r2SCAN+rVV10 run on La6InSb2Te3 (space group C2/m) finished: electric field gradient Vzz at In = 7.97 ×10²¹ V/m², EFG asymmetry (In) = 0.14, In NQCC (absolute value) = 149 MHz, In NQR frequency ν_NQR (highest line) = 24.8 MHz, electric field gradient Vzz at Sb = 1.96 ×10²¹ V/m², EFG asymmetry (Sb) = 0.06
r2SCAN+U run on La3VO6 (space group Cmc2_1) finished: modulus of rigidity (G) = 44.9 GPa, modulus of elasticity in tension = 120 GPa, Poisson's ratio = 0.33, mass density = 5.85 g/cc, hydrostatic bulk modulus = 119 GPa, universal anisotropy factor AU = 0.31
r2SCAN run on ordered BeSnAs1.5P0.5 (space group C2) finished: C46 = -1.4 GPa
r2SCAN+rVV10 run on KNpTeSe (space group R3m) finished: dNN(Np–Se) = 2.97 Å, dNN(Np–Te) = 3.16 Å, dNN(K–Se) = 3.35 Å
PBEsol run on ScNbSe4 (space group P2/c) finished: enthalpy of formation = -0.98 eV atom⁻¹
HSE06 run on AuAsOS (space group P2_1) finished: calculated direct gap Eg^dir = 2.90 eV, calculated band gap including spin-orbit coupling = 2.74 eV, calculated minimum vertical band gap in the presence of SOC = 2.76 eV
vdW-DF-cx run on Al4SeS3Cl4 (space group P1) finished: orientationally averaged effective hole mass (harmonic average) = 2.076 m₀
HSE06 run on CuNb3O8 (space group P21/c), on the r2SCAN structure finished: calculated band-gap energy = 1.78 eV [measured: band gap = 1.3 eV (300 K)]
r2SCAN+U+rVV10 run on Bi2FeO5 (space group Cmc2_1) finished: mass density = 8.22 g/cc, E_compound − E_competing phases = 124 meV/atom
WC run on RbY2TlSe4 (space group P-6m2) (remark: doubtful: it includes the strain energy of another functional's geometry) finished: enthalpy of formation = -1.68 eV atom⁻¹
r2SCAN run on Mg2SnSiN4 (space group I-42m), at 600 K finished: frequency ω at which the normalized cumulative κL reaches 50% = 91 cm⁻¹, frequency ω at which the normalized cumulative κL reaches 90% = 291 cm⁻¹
HSE06+BSE run on CsC2O2 (space group C2/m) finished: binding energy Eb of the lowest-energy direct exciton = 3.095 eV
r2SCAN run on bixbyite In2O3 (space group Ia-3), Mg on In's site next to interstitial F (remark: Mg_In–F_i can rearrange into a lower defect) finished: (−/2−) defect level above the top of the valence band = 0.97 eV
r2SCAN+rVV10 run on hexagonal BN(0001)/Mg2Sn(111) interface finished: work of separation = 0.377 J/m^2, shortest interfacial contact distance = 2.62 Å, interface dipole potential step ΔV = -1.19 eV
GAM run on RaSr3S4 (space group Cmmm) finished: enthalpy of formation = -1.77 eV atom⁻¹
rev-vdW-DF2 run on IrAl8 (space group I4/mmm), ε_biax = -2.25% in the (110) plane finished: near-Fermi-level density of states (DOS, window half-width ≈ 0.2 eV) = 0.416 states/eV per atom